CuGaSnSe$_{4}$ (#82) by r2SCAN+rVV10 => density ρ 5.49 g/cc, energy relative to competing phases 12 meV per atom, E$_{coh}$ 3.56 eV per atom; vs experimental value: CuGaSnSe4 (tetragonal): density 5.49 g/cm³ (experimental)
KNbOCl$_{4}$ (#5) by r2SCAN+rVV10 => density ρ 2.91 g/cc, energy relative to competing phases -21 meV per atom, E$_{coh}$ 4.36 eV per atom
KFeO2 (I-42d) by r2SCAN meta-GGA => density ρ 3.38 g/cc, E$_{coh}$ 4.60 eV per atom
BaIn$_{2}$Sn$_{4}$ (#9) by DFT (PBE) => density ρ 5.51 g/cc, energy relative to competing phases 42 meV per atom, E$_{coh}$ 2.97 eV per atom
Zn$_{2}$GaSbN$_{4}$ (#7) by r2SCAN meta-GGA => density ρ 6.31 g/cc, E$_{coh}$ 3.60 eV per atom
W$_{2}$OsBe$_{3}$ (#194) by DFT (PBE) => density ρ 13.69 g/cc, energy relative to competing phases 69 meV per atom, E$_{coh}$ 6.23 eV per atom, DOS at the Fermi level 0.36 per eV per atom
Hf3Co4CuB2 (hafnium cobalt copper boride) (P4/mbm) by r2SCAN meta-GGA => density ρ 11.37 g/cc, E$_{coh}$ 5.82 eV per atom, DOS at the Fermi level 0.394 per eV per atom
Ba$_{2}$Pt (#166), non-spin-polarized by HSE06 hybrid DFT => density ρ 5.63 g/cc